First-principles data

Q: What does PBEsol give for silver indium antimonide (AgIn2Sb) (Cm)?
A: The unit cell volume is 188.1 Å³, the number of atoms in the cell is 8 and the volume per atom is 23.51 Å³.

Q: What does rVV10 give for hafnium zirconium platinum sulfide (HfZrPtS6) (P3m1)?
A: The unit cell volume is 195.2 Å³ and the number of atoms in the cell is 9.

Task: estimate the SevenNet-l3i5 (machine-learned potential) result for FeMnSSe (R3m).
Answer: unit cell volume (hexagonal axes, Z = 3) 166.6 Å³

Task: estimate the PBE result for sodium rubidium hydride (NaRb3H4) (Pmmm).
Answer: unit cell volume 192.9 Å³, number of formula units Z 1 and volume per atom 24.12 Å³

Task: estimate the r²SCAN result for NiTi intermetallic (R-3m) (remark: doubtful: it relaxed to a cell whose proportions differ from the given one's by over 8%).
Answer: unit cell volume (hexagonal axes) 83.03 Å³, number of formula units Z 3 and volume per atom 13.84 Å³

Q: What does HSE06 give for ordered Mg1.75Zn0.25Sn (P-43m)?
A: The unit cell volume (12 atoms) is 304.3 Å³ and the volume per atom is 25.36 Å³.

Task: estimate the PBE0 result for wurtzite-derived Mg2N3P.
Answer: unit cell volume 256.7 Å³ and number of atoms in the cell 24

Q: What does PET-MAD-S 1.6 (machine-learned potential) give for bismuth tantalum telluride (BiTaTe4) (Pmn2_1)?
A: The unit cell volume is 408.9 Å³, the number of atoms in the cell is 12 and the volume per atom is 34.07 Å³.

Q: What does vdW-DF give for Zn2PdAl intermetallic (F-43m)?
A: The unit cell volume is 245.7 Å³, the number of formula units Z is 4 and the volume per atom is 15.36 Å³.

Q: What does r²SCAN+U give for silver copper fluoride (AgCuF4) (P2_1/c)?
A: The unit cell volume (12 atoms) is 158.4 Å³ and the volume per atom is 13.20 Å³.

Q: What does PBEsol give for ordered LiTa0.5Nb0.5O3 (R-3)?
A: The unit cell volume (hexagonal axes) is 317.3 Å³ and the number of atoms in the cell is 30.

Task: estimate the PBEsol result for Ti2FePt3 intermetallic (R-3m) (remark: doubtful).
Answer: unit cell volume (hexagonal axes) 274.7 Å³ and number of atoms in the cell 18

Task: estimate the r²SCAN+D3(BJ) result for lithium lanthanum niobium oxide (LiLa2NbO6) (P2_1/c).
Answer: unit cell volume (Z = 2) 254.1 Å³

Q: What does PBEsol give for rubidium cesium magnesium chloride (RbCsMgCl4) (I4mm)?
A: The unit cell volume is 412.5 Å³, the number of formula units Z is 2 and the volume per atom is 29.46 Å³.

Task: estimate the SevenNet-0 (machine-learned potential) result for S3Te4Zn7 (R3m).
Answer: unit cell volume (hexagonal axes) 1066 Å³ and number of formula units Z 3

Task: estimate the SevenNet-l3i5 (machine-learned potential) result for manganese dihydride (I4/mmm) (remark: not the ground state).
Answer: unit cell volume (Z = 2) 38.94 Å³

Task: estimate the r²SCAN result for palladium arsenide (Pd2As) (Cmc2_1).
Answer: unit cell volume 377.4 Å³ and number of atoms in the cell 24

Q: What does MACE-MPA-0 (machine-learned potential) give for GeO4Rh (Cmmm)?
A: The unit cell volume is 125.0 Å³, the number of formula units Z is 2 and the volume per atom is 10.42 Å³.

Task: estimate the HSE06 result for ilmenite-type magnesium metagermanate (R-3).
Answer: unit cell volume (hexagonal axes, Z = 6) 290.4 Å³

Task: estimate the PET-OMat-S (machine-learned potential) result for Nb2Co3Al intermetallic (Cmmm).
Answer: unit cell volume (12 atoms) 161.8 Å³ and volume per atom 13.48 Å³

Task: estimate the r²SCAN+D3(BJ) result for potassium niobium sulfide (KNbS3) (R-3).
Answer: unit cell volume (hexagonal axes) 744.6 Å³ and number of atoms in the cell 30

Task: estimate the HSE06+D3 result for ClCu2Se (I-42d).
Answer: unit cell volume 316.5 Å³ and number of atoms in the cell 16

Task: estimate the r²SCAN+rVV10 result for AgCuN6Si4 (P-6m2).
Answer: unit cell volume 256.7 Å³ and number of formula units Z 2

Q: What does r²SCAN+U give for Ba16Mn7VO32 (C2/m)?
A: The unit cell volume is 1656 Å³ and the number of atoms in the cell is 112.

Q: What does r²SCAN+rVV10 give for OsSbP (Pmn21)?
A: The unit cell volume (Z = 2) is 107.5 Å³.

Task: estimate the HSE06 result for ordered Sc0.625In0.375N (Pmmm).
Answer: unit cell volume 188.4 Å³ and number of atoms in the cell 16

Q: What does MACE-MPA-0+D3(BJ) (machine-learned potential) give for cadmium mercury magnesium telluride (CdHg3MgTe5) (R3m)?
A: The unit cell volume (hexagonal axes) is 1047 Å³ and the number of formula units Z is 3.

Q: What does PET-OMAD-S (machine-learned potential) give for La4S4SeTe (C2/m)?
A: The unit cell volume is 677.7 Å³ and the number of formula units Z is 2.

Task: estimate the r²SCAN+rVV10 result for GaSn2Bi intermetallic (R3m).
Answer: unit cell volume (hexagonal axes, Z = 3) 329.4 Å³

Task: estimate the r²SCAN result for CdHg3SSeTe2 (Cm).
Answer: unit cell volume 501.9 Å³, number of formula units Z 2 and volume per atom 31.37 Å³

Q: What does SCAN+rVV10 give for Br2Cl2Rb2Zn (I4/mmm)?
A: The unit cell volume is 408.5 Å³, the number of atoms in the cell is 14 and the volume per atom is 29.18 Å³.

Q: What does r²SCAN give for Ac3Pt8In intermetallic (R3m)?
A: The unit cell volume (hexagonal axes, 36 atoms) is 740.2 Å³.